{"compound": "Sr3Cu2O5", "space_group": "Immm", "method": "GW (G0W0@r2SCAN)", "quasiparticle weight at valence top": 0.67, "quasiparticle weight at conduction bottom": 0.66}
{"compound": "stannite-type Cu2ZnSiTe4", "method": "GW (G0W0@r2SCAN)", "quasiparticle weight at valence top": 0.73, "quasiparticle weight at conduction bottom": 0.76}